At the r²SCAN level, MgCu₅ (space group R32) shows a bulk modulus of 126 GPa.
At the r²SCAN level, TiCrMnAl (space group F-43m) shows an average volume of titanium atoms by Bader partitioning of 10.6 Å3, an average volume of chromium atoms by Bader partitioning of 15.7 Å3, an average volume of manganese atoms by Bader partitioning of 17.5 Å3 and an average volume of aluminum atoms by Bader partitioning of 11.5 Å3.
According to r²SCAN+rVV10 with HSE06 band edges, SrO(100)/CuSbS₂(001) has a valence band offset Ev(SrO) − Ev(CuSbS₂) of -0.696 eV and a conduction band offset Ec(SrO) − Ec(CuSbS₂) of 2.44 eV.
At the r²SCAN level, SrMgRhZn₂ (space group P4/mmm) shows a real part of the dielectric function at 633 nm of 4.6 and an ε2 at 633 nm of 10.
According to r²SCAN with spin–orbit coupling, MgHgSeS (space group R3m) (remark: The undoped crystal's own electrons and holes change the coefficient by 10 μV/K or more up to 10¹⁸ per cm³ at 900 K, and the second set's often at heavier doping and lower temperature too. Those values hang on the gap, and on giving electrons and holes the same relaxation time. r2SCAN usually makes a gap too narrow. HSE06 gives these bands a gap of 1.12 eV) has a relaxation-time-normalized electrical conductivity of the undoped crystal at 600 K of 0.0042 ×10¹⁸ per Ω m s and a relaxation-time-normalized electrical conductivity of the undoped crystal at 900 K of 0.075 ×10¹⁸ per Ω m s.
According to r²SCAN+U, ZnCoCm₂O₆ (space group R3̄) has a crystal density of 10.56 g/cm^3, a total magnetization of 0.00 μB per formula unit and a formation energy with SOC of -2.433 eV atom⁻¹.
According to r²SCAN, Ca₂Ir₃AuGa₄ (space group P4̄m2) has a real part of the dielectric function at 633 nm of -8.4 and an ε2 at 633 nm of 21.
At the HSE level, the point defect S_F in barium hexafluoroplumbate(IV) (space group R3̄) (remark: further charges may be stable) shows a (0/-1) level relative to the valence band maximum of 4.13 eV and a (0/-1) level's depth below the conduction band minimum of 1.23 eV.
At the r²SCAN level, BaYAg₁₀ (space group Pmmm) shows a spectral extent of optical hyperbolicity of 0.00 eV and an average interband ε₂ between 800 and 2500 nm of 33.
According to r²SCAN+rVV10, C₁₂H₁₀Cl₂HgN₄ (space group P1̄) has a hole mass along an axis tilted 4° from [11̄1̄] of 1.4 m_e, a hole mass along an axis tilted 10° from [11̄1] of 8.2 m_e and a hole mass along an axis tilted 16° from [110] of 20 m_e.
According to r²SCAN, the (101̄2) face of VCrB₄ (space group P6/mmm) has a surface energy of 2.28 J m-2.
According to r²SCAN+rVV10, C₉H₉N₅O₃ (space group Cc) has a C 2p PDOS per atom integrated over occupied states of 2.7, a C 2p-band center vs. VBM (occupied states) of -4.74 eV, a H 1s PDOS per atom integrated over occupied states of 0.6, a H 1s-band center vs. VBM (occupied states) of -6.03 eV, an O 2p PDOS per atom integrated over occupied states of 4.5 and an O 2p-band center vs. VBM (occupied states) of -3.36 eV.